{"compound": "NbMo3S8", "space_group": "No. 44", "method": "GFN1-xTB (tight binding)", "conventional cell volume (24 atoms) [Å³]": 415.7}
{"compound": "CaMgSi", "space_group": "Pnma", "method": "SCAN", "cell volume [Å³]": 270.6, "number of formula units Z": 4}